First-principles data

| Formula | Symmetry | System | Theory | Result |
|---|---|---|---|---|
| monoclinic Sc2Ti3O9 | C2/m, #12 | gap: HSE06, wavelength: 589, thickness: 500 | an independent-particle absorption spectrum (r2SCAN+rVV10, shifted to HSE06's gap) | calculated height of the onset of absorption above the band gap 0.70 eV; refractive index at 589 nm 2.37; birefringence at 589 nm 0.136 |
| monoclinic Ga4As4H4IBr3 | Pm, #6 | - | an independent-particle absorption spectrum (r2SCAN+rVV10, shifted to HSE06's gap) | calculated height of the onset of absorption above the band gap 0.31 eV; birefringence at 589 nm 0.561; refractive index at 589 nm 2.69 |
| rhombohedral Ga2SnSe3 | R3m, #160 | - | an independent-particle absorption spectrum (r2SCAN+rVV10, shifted to HSE06's gap) | calculated height of the onset of absorption above the band gap 0.41 eV; birefringence at 589 nm 0.103; refractive index at 589 nm 3.05 |